{"compound": "Tb3Co2Ge4", "space_group": "C2/m", "method": "r²SCAN", "bulk modulus [GPa]": 98}
{"compound": "La5Cu4GaAl15", "space_group": "P1", "method": "r²SCAN", "bulk modulus [GPa]": 84}
{"compound": "orthorhombic LiTiO(PO4)", "method": "r²SCAN", "bulk modulus [GPa]": 111}
{"compound": "PbZrMoO6", "space_group": "R3m", "method": "r²SCAN", "bulk modulus [GPa]": 119}